Crystal & Space group & Theory & Remark & Total spin moment [μB/formula unit] \\
\hline
UO(AsO4) & C2/c & r2SCAN+U & - & 0.00 \\
Ca1 Ge3 Pa1 & Immm, No. 71 & r2SCAN meta-GGA & - & 0.00 \\
Lu1 Pb1 Pd1 & F-43m, No. 216 & r2SCAN meta-GGA & - & 0.00 \\
iron diantimonide (FeSb2) & I4/mcm, No. 140 & AM05 & - & 1.79 \\
MnNi5 & P-6m2 & OFR2 & another spin order may be lower & 4.69 \\
Mn1 O13 Rb2 V4 & I4mm, No. 107 & PBE+U & another spin order may be lower & 3.0 \\
Ca7 Cd4 Sb4 Te5 & P-3m1, No. 164 & r2SCAN+rVV10 & - & 0.00 \\
B1 Rh3 Sb1 & P63/m, No. 176 & r2SCAN meta-GGA & - & 0.00 \\
Au1 Cu1 Fe2 P2 & P-4m2, No. 115 & DFT (PBE) & another spin order may be lower & 3.37 \\
BaCrCuAs2 & I-4m2 & r2SCAN meta-GGA & - & 3.0 \\
Mg1 Ti3 & Pm-3m, No. 221 & r2SCAN meta-GGA & - & 0.00 \\
Ba2 Ga1 La1 S5 & Ima2, No. 46 & r2SCAN+rVV10 & - & 0.00 \\